Calculated properties

Calculations on tetragonal Ga2GeSe (I-42d) with HSE yield a calculated minimum direct band gap of 1.28 eV.
Calculations on monoclinic AlNbMoO7 (P2/c) with r2SCAN+rVV10 yield a ΔH_f of -2.67 eV/atom.